First-principles data

Crystal  Symmetry  Functional  Colour parameter L*  a*  CIELAB yellow-blue coordinate b*  Chroma in the CIE L*a*b* colour space
In3Sn  P4/mmm  DFT-r2SCAN  95  0.00  0.00  1